First-principles data

Crystal & Space group & Functional & Mean atoms-in-molecules (AIM) basin volume for Rb [Å3] & Mean atoms-in-molecules (AIM) basin volume for Au [Å3] & Mean atoms-in-molecules (AIM) basin volume for I [Å3] \\
\hline
Au1 I2 Rb3 & Immm, orthorhombic & r2SCAN+rVV10 & 30.4 & 55.8 & 63.2 \\